Compound  Symmetry  System  experiment  Theory  Remark  Result
In4SbAs3  P-43m  at 600 K  -  r2SCAN+rVV10  -  median free path (heat carriers) 99 nm; median speed (heat carriers) 2.1 km/s; median lifetime (heat carriers) 53 ps
HfH2S  R3m, no. 160  -  -  r2SCAN  -  rms displacement at 298 K (Hf, c) 0.057 Å; rms displacement at 298 K (Hf, perpendicular to c) 0.057 Å; rms displacement at 298 K (H, c) 0.146 Å; rms displacement at 298 K (H, perpendicular to c) 0.128 Å; rms displacement at 298 K (S, c) 0.058 Å; rms displacement at 298 K (S, perpendicular to c) 0.069 Å
Ni5InSe8  F-43m, no. 216  -  -  r2SCAN  -  states at the Fermi level per eV per atom of its element (Ni 3d) 0.43; states at the Fermi level per eV per atom of its element (In 5s) 0.008; states at the Fermi level per eV per atom of its element (In 5p) 0.030; states at the Fermi level per eV per atom of its element (Se 4p) 0.34
PbPd2O4  I41/a, no. 88  -  -  r2SCAN  -  elastic constant (C11) 193 GPa; elastic constant (C12) 111 GPa; elastic constant (C13) 76.0 GPa; elastic constant (C33) 233 GPa; elastic constant (C44) 54.2 GPa; elastic constant (C66) 56.0 GPa
La3SbO3  C2/c, no. 15  temperature: 300  -  r2SCAN  -  share of the heat-carrying phonons' scattering that is by four-phonon collisions at 300 K by the Boltzmann equation in r2SCAN 5.4 %; free path beyond which half of the heat is carried at 300 K by the Boltzmann equation in r2SCAN 35.0 nm
C4H8AgBF4S2  P-1  -  -  r2SCAN+rVV10  -  electrons per atom (filled shells, H 1s) 0.7; band centre from the valence band top (filled shells, H 1s) -6.08 eV; electrons per atom (filled shells, S 3p) 3.9; band centre from the valence band top (filled shells, S 3p) -3.85 eV; electrons per atom (filled shells, F 2p) 5.6; band centre from the valence band top (filled shells, F 2p) -4.91 eV
BiSbTe3  R3m, no. 160  Sb_{i} center  -  r2SCAN+rVV10 with HSE06 band edges  further charges may be stable  transition level above valence band (+3/-1) 0.62 eV; transition level below conduction band (+3/-1) 0.03 eV
Rb6IBr5  C2/m, no. 12  -  -  r2SCAN+rVV10 shifted to the HSE06 gap  -  onset of direct absorption at 1 per μm 5.24 eV; calculated onset above band gap 0.04 eV; onset of direct absorption at 10 per μm 6.22 eV; direct absorption at 589 nm 0.00 per μm; efficiency of an ideal solar cell 0.5 μm thick by direct absorption 0.0 %
K4BeAs2  R-3m, no. 166  -  -  HSE06 + SOC  -  undoped conductivity over relaxation time (900 K) 0.00093 ×10¹⁸ per Ω m s
niobium diboride  R-3m, no. 166  -  NbB2 (hexagonal, P6/mmm): density 6.97 g/cm³, cohesive energy 7.05 eV per atom (atomization energy from thermochemical data at 298 K)  r2SCAN  -  density 6.42 g/cm³; energy above competing phases 73 meV/atom; cohesive energy 6.95 eV/atom; states at Fermi level 0.11 per eV per atom
TiSi3C4  Amm2, no. 38  -  -  r2SCAN  -  formation energy -0.25 eV/atom
Nb5ZnB2  I4/mcm  -  -  r2SCAN  -  quadrupole coupling size (B) 0.466 MHz; highest NQR line (B) 0.235 MHz